compound & symmetry & system & method & Sommerfeld coefficient [mJ/(mol K²)] \\
\hline
Zr₆MnInBi & P6̄ & - & PBEsol+DMFT & 28.449 \\
Ba₂IrPdO₆ & Fm3̄m & - & PBEsol+DMFT & 51.29 \\
Cr₂Ta₂C₃ & C2/m & +1% biaxial strain in the (010) plane & PBEsol+DMFT & 9.590 \\
MoCoFe₂ & P4/mmm & - & PBEsol+DMFT & 20.340 \\
TiTa₃Si₂ & Fmm2 & +1.5% biaxial strain in the (001) plane, other dimensions held & PBEsol+DMFT & 9.600 \\
Co₃CuSn₄ & P3m1 & - & PBEsol+DMFT & 109.68 \\
Zn₃CoN & P4/mmm & - & PBEsol+DMFT & 8.995 \\
FeB4 & P63/mmc & (10-10) surface, 9.9 Å film & PBEsol+DMFT & 15.815 \\